formula; space group; case; functional; remark; result; experimental value
Sr2PuCl8; C2/m; -; r2SCAN+U; -; "calculated minimum direct band gap 1.40 eV; calculated E_gap with SO coupling 1.36 eV"; -
CsBeVS3; No. 20; -; r²SCAN; -; "calculated density 3.00 g/cm3; energy relative to competing phases 144 meV atom⁻¹; atomization energy per atom 4.20 eV atom⁻¹"; -
rock-salt LiF; -; -; r²SCAN; -; "distance to the convex hull 0.0 meV atom⁻¹; atomization energy per atom 4.40 eV atom⁻¹; calculated density 2.71 g/cm3"; cohesive energy = 4.35 eV per atom (single crystal), density = 2.635 g/cm³ (298 K)
CsTl2CdF5; No. 71; -; r²SCAN; -; formation energy per atom -2.31 eV atom⁻¹; -
AuGaO2; No. 166; free carriers (electrons); r2SCAN + SOC; The undoped crystal's own electrons and holes change the coefficient by 10 μV/K or more up to 10¹⁸ per cm³ at 300 K, up to 10¹⁹ at 600 K and up to 10²⁰ at 900 K, and the second set's often at heavier doping and lower temperature too. Those values, of which some even have their sign reversed, hang on the gap, and on giving electrons and holes the same relaxation time. r2SCAN usually makes a gap too narrow. HSE06 gives these bands a gap of 0.94 eV; "absolute Seebeck coefficient S(T = 900 K) at doping level N = 1e+18 cm⁻³ 43 μV/K; absolute Seebeck coefficient S(T = 900 K) at doping level N = 1e+19 cm⁻³ 14 μV/K; absolute Seebeck coefficient S(T = 900 K) at doping level N = 1e+20 cm⁻³ -116 μV/K"; -
KYGa2I6; No. 146; -; r2SCAN+rVV10; -; "distance to the convex hull 100 meV atom⁻¹; atomization energy per atom 3.07 eV atom⁻¹; calculated density 4.13 g/cm3; formation energy E_f calculated with spin–orbit coupling (SOC) -1.053 eV atom⁻¹"; -
YCu6Al6; No. 71; -; r²SCAN; -; bulk modulus B 124 GPa; -
ZrRhBi (1 0 0); No. 216; terminated by a half-occupied layer of Rh, with ZrBi beneath, from the bulk band edges; HSE; -; surface electron affinity 2.90 eV; -